DFT results

At the r2SCAN+rVV10 level, Li₂Mg₂GeTe (R3̄m) shows a unit cell volume (hexagonal axes) of 396.0 Å³ and a number of atoms in the cell of 18.
According to DFT-HSE06, Mg₄Hg₃S₆Se (R3m) has a unit-cell volume (hexagonal axes, Z = 3) of 1032 Å³ and a volume per atom of 24.56 Å³.
According to DFT-r2SCAN, OsSbAs (Pmn21) has a cell volume V of 115.9 Å³, a number of atoms in the cell of 6 and a volume per atom of 19.32 Å³.
At the GFN1-xTB (tight binding) level, wurtzite InAs shows a cell volume V (4 atoms) of 112.5 Å³.
At the DFT (LDA) level, BaCdF₄ (P4/mmm) shows a cell volume V of 92.17 Å³ and a number of atoms in the cell of 6.
At the r2SCAN+D4 level, Cu₂WSe₄ (I4̄2m) shows a volume of the conventional unit cell of 332.4 Å³ and a number of atoms in the cell of 14.
According to DFT-PBEsol, Ir₃PtSi₄ (P4/mmm) has a unit cell volume (8 atoms) of 106.7 Å³.
At the DFT-r2SCAN level, TlBaLaCuO5 (P4/nmm) shows a cell volume V (Z = 2) of 264.1 Å³.
At the DFT-r2SCAN level, Ca2GaSbO6 (P21/c) shows a unit cell volume (20 atoms) of 228.8 Å³ and a volume per atom of 11.44 Å³.
According to r2SCAN+rVV10, CeAsS (Pnma) has a conventional cell volume of 271.2 Å³, a number of atoms in the cell of 12 and a volume per atom of 22.60 Å³.
According to DFT-r2SCAN, Ag₅Bi₂F₁₂ (C2/m) has a volume of the conventional unit cell of 546.4 Å³ and a number of atoms in the cell of 38.
At the DFT (LDA) level, Rb2NbI6 (Fm-3m) shows a unit-cell volume (Z = 4) of 1328 Å³.
According to r2SCAN+rVV10, Al₂S₃ (P3̄m1) has a volume of the conventional unit cell of 92.90 Å³ and a number of atoms in the cell of 5.
According to DFT-r2SCAN, HfZr₂Ni₂ (C2/m) has a volume of the unit cell of 357.2 Å³, a number of formula units Z of 4 and a volume per atom of 17.86 Å³.
According to rev-vdW-DF2, AuCN (P6mm) has a volume of the conventional unit cell of 50.94 Å³ and a number of atoms in the cell of 3.
According to SevenNet-0 (machine-learned potential), GdCN₂F (Cmcm) has a volume of the unit cell of 249.9 Å³, a number of formula units Z of 4 and a volume per atom of 12.49 Å³.